Task: estimate the r²SCAN result for tetragonal SrCu4In2 (No. 140).
Answer: Cu quadrupolar coupling constant CQ (absolute value) 14.8 MHz, highest zero-field quadrupole resonance frequency of the Cu nuclei 7.54 MHz, zz component of the In electric-field-gradient tensor in its principal axis system 9.14 ×10²¹ V/m², electric field gradient asymmetry η at the indium nucleus 0.15, In quadrupolar coupling constant CQ (absolute value) 171 MHz and highest zero-field quadrupole resonance frequency of the In nuclei 28.4 MHz

Task: estimate the r²SCAN with spin–orbit coupling result for mobile electrons in monoclinic C6H6CaCl2N2O (No. 7).
Answer: thermopower at 300 K for a doping level of 1e+18 cm⁻³ -625 μV/K, thermopower at 300 K for a doping level of 1e+19 cm⁻³ -427 μV/K and thermopower at 300 K for a doping level of 1e+20 cm⁻³ -231 μV/K

Q: What does r²SCAN+U give for triclinic Lu2Co(SO4)2(TeO3)2 (No. 2) (at 600 kelvin)?
A: The phonon frequency below which 50% of the heat is carried for a grain size of 100 nm is 42 cm⁻¹ and the phonon frequency below which 90% of the heat is carried for a grain size of 100 nm is 233 cm⁻¹.

Q: What does HSE06 with spin–orbit coupling give for mobile electrons in monoclinic ordered ZnSnSb1.5P0.5 (No. 5)?
A: The maximum PF/τ at 300 K is 10 ×10¹⁰ W/(m K² s), the maximum PF/τ at 600 K is 35 ×10¹⁰ W/(m K² s) and the maximum PF/τ at 900 K is 64 ×10¹⁰ W/(m K² s).

Task: estimate the r²SCAN with HSE06 band edges result for strontium-site thulium in orthorhombic SrZrF6 (No. 67) (at the defect's most favorable μ limit) (remark: further charges may be stable).
Answer: ΔEf(q = +1) with the Fermi energy at the VBM -5.69 eV

Task: estimate the HSE06 with spin–orbit coupling result for mobile electrons in chalcopyrite ZnSiAs2.
Answer: maximum PF/τ at 300 K 15 ×10¹⁰ W/(m K² s), maximum PF/τ at 600 K 54 ×10¹⁰ W/(m K² s) and maximum PF/τ at 900 K 100 ×10¹⁰ W/(m K² s)

Task: estimate the r²SCAN+U result for orthorhombic MgMnSnO4 (No. 74).
Answer: theoretical band gap 1.99 eV

Task: estimate the r²SCAN with spin–orbit coupling result for p-type conduction in tetragonal Zn2SiSe4 (No. 121).
Answer: thermopower at 600 K for a doping level of 1e+18 cm⁻³ 769 μV/K, thermopower at 600 K for a doping level of 1e+19 cm⁻³ 571 μV/K, thermopower at 600 K for a doping level of 1e+20 cm⁻³ 375 μV/K and thermopower at 600 K for a doping level of 1e+21 cm⁻³ 188 μV/K

Q: What does r²SCAN+rVV10 give for orthorhombic Sr2Pd2Bi (No. 71)?
A: The unscreened plasma energy of the conduction electrons is 3.66 eV, the unscreened plasma energy (minimum over polarisation directions) is 0.65 eV, the lowest bulk plasmon energy is 1.55 eV, the width of the transparency window above the plasmon is 0.00 eV, the total solar absorptance of an opaque surface is 51 % and the luminous transmittance of a 10 nm thick film is 28 %.

Q: What does r²SCAN give for trigonal Na2Ba6Nb2O9(PO4)2 (No. 164)?
A: The electron effective mass mn* (density of states) is 2.4 m_e, the CB effective density of states at 300 K is 9.1e+19 per cm³, the spacing of the two lowest CBs is 0.10 eV, the hole mass is 3.7 m_e, the valence-band density-of-states effective mass is 4.3 m_e and the effective valence band density of states (300 K) is 2.2e+20 per cm³.

Q: What does r²SCAN give for monoclinic BaSi(PO4)2 (No. 12) (at 600 kelvin)?
A: The median speed of the phonons responsible for heat conduction along the easiest heat-flow direction is 3.0 km s⁻¹ and the median relaxation time τ of the heat carriers in the direction of maximum thermal conductivity is 0.60 ps.

Task: estimate the r²SCAN+U result for triclinic CaMnP2O7 (No. 2) (at 600 kelvin).
Answer: median mean free path of heat-carrying phonons 2.4 nm, median vg of heat-carrying phonons 2.8 km s⁻¹ and median lifetime of heat-carrying phonons 0.93 ps

Q: What does r²SCAN+rVV10 give for monoclinic BaB2Se4 (No. 9) (at 300 kelvin)?
A: The lattice thermal conductivity along the a axis is 0.83 W/m-K, the κL along b is 0.59 W/m-K and the κ_lat (c axis) is 1.4 W/m-K.

Q: What does r²SCAN+rVV10 shifted to the HSE06 gap give for trigonal MgZrCl6 (No. 163)?
A: The optical absorption edge at 1 μm⁻¹ (direct transitions only) is 4.89 eV, the theoretical onset energy in excess of the band gap Eg is 0.03 eV, the optical absorption edge at 10 μm⁻¹ (direct transitions only) is 5.02 eV, the α_dir(589 nm) is 0.00 per μm and the ideal solar cell efficiency for a 0.5 μm thick absorber with direct absorption only is 0.0 %.

Q: What does r²SCAN+rVV10 give for orthorhombic Ag2GeTe2S (No. 36)?
A: The electron effective mass mn* (density of states) is 0.11 m_e, the CB effective density of states at 300 K is 9.4e+17 per cm³, the spacing of the two lowest CBs is 0.64 eV, the hole mass is 0.86 m_e, the valence-band density-of-states effective mass is 1.4 m_e and the effective valence band density of states (300 K) is 4.2e+19 per cm³.

Task: estimate the r²SCAN+rVV10 result for a neutral Hf vacancy (next to 5 Co, 7 Cr and 4 Hf) in HfCrCo (Amm2) (36-atom cell).
Answer: density of states within about 0.4 eV of the Fermi energy 1.039 states/eV per atom

Task: estimate the r²SCAN+rVV10 result for melt-quenched amorphous La23.3Hf16.9O41.9N17.9 (remark: a learned potential made the glass; this method failed its lab check; its conductivities tend to be low).
Answer: Allen–Feldman thermal conductivity κAF at 300 K 0.724 W/m-K and thermal diffusivity at 300 K 0.343 mm²/s

Q: What does r²SCAN+U+rVV10 give for monoclinic Mo7TeBr16Cl8 (No. 8)?
A: The volume per atom is 28.9 Å³ per atom.

Q: What does r²SCAN with spin–orbit coupling give for monoclinic Pb3Fe2(PO4)4 (No. 14)?
A: The MAE density is 0.029 MJ/m³ and the MCA energy is 0.032 meV per magnetic atom.

Q: What does r²SCAN give for monoclinic Na5AuO3 (No. 12)?
A: The shortest Au–O distance is 2.01 angstrom and the shortest Na–O distance is 2.29 angstrom.

Q: What does r²SCAN+rVV10 shifted to the HSE06 gap give for La2SnI8 (C2/m)?
A: The theoretical onset energy in excess of the band gap Eg is 0.39 eV, the optical absorption edge at 10 μm⁻¹ (direct transitions only) is 2.98 eV, the α_dir(589 nm) is 0.00 per μm and the ideal solar cell efficiency for a 0.5 μm thick absorber with direct absorption only is 6.6 %.

Q: What does r²SCAN give for tetragonal Ni4Pt5 (No. 139)?
A: The magnetic moment per atom is 0.53 μ_B/atom.

Q: What does r²SCAN give for orthorhombic RuCuZn6 (No. 65)?
A: The product of resistivity and electron mean free path along the least favourable axis is 16.5 ×10⁻¹⁶ Ω m².

Q: What does r²SCAN with HSE06 band edges give for interstitial H in scheelite LuNbO4 (I41/a)?
A: The (1+/1-) level relative to the valence band maximum is 4.06 eV and the (1+/1-) level's depth below the conduction band minimum is 1.29 eV.